Calculated properties

DFT-r2SCAN run on TiZn2 contact on Si(001) finished: specific interfacial energy = 0.70 J/m²
DFT-r2SCAN run on Ni2La3P2N3 in I4/mmm finished: ⟨ε_2^inter⟩ (800–2500 nm) = 6.6
DFT-r2SCAN run on Sn3Pt12Cr in P4/mmm finished: calculated energy gap including spin-orbit interaction = 0.00 eV
r²SCAN+rVV10 with HSE06 band edges run on Ba2GeAs2 in P21/c, sulfur-for-arsenic substitution (S_{As}), site 4e at 0.24 0.6 0.66, in the growth that favours it most (remark: further charges may be stable) finished: formation energy at the VBM for charge state +1 = 0.78 eV, formation energy at the VBM for charge state -1 = 2.01 eV
DFT-r2SCAN run on Cd2OS in I-42d, neutral cadmium vacancy (V_{Cd}), Cd-rich finished: formation enthalpy = 3.87 eV
DFT-r2SCAN run on SnAg6Mg8 in R-3 finished: formation energy from the elements = -0.11 eV atom⁻¹
HISS run on ilmenite-type ZnGeO3 finished: calculated band gap E_g = 5.57 eV
DFT-HSE06 run on Al2PbO4 in Ama2 finished: calculated band gap E_g = 5.26 eV